Calculated properties

Ag3IrF6 (space group P21/c) / r2SCAN / average Ag Bader charge 0.80 e / average Ir Bader charge 1.70 e / average F Bader charge -0.68 e
C7H16F3NO3S (space group P-1) / r²SCAN+rVV10 / average C Bader charge 0.33 e / average H Bader charge 0.09 e / average O Bader charge -1.40 e / average N Bader charge -1.11 e / average S Bader charge 3.51 e / average F Bader charge -0.68 e
Zn2CrWO6 (space group P2_1/c) / r²SCAN+U / average Zn Bader charge 1.36 e / average Cr Bader charge 1.90 e / average W Bader charge 2.88 e / average O Bader charge -1.25 e
AgNbS4 (space group P1) / r2SCAN / average Ag Bader charge 0.46 e / average Nb Bader charge 1.73 e / average S Bader charge -0.55 e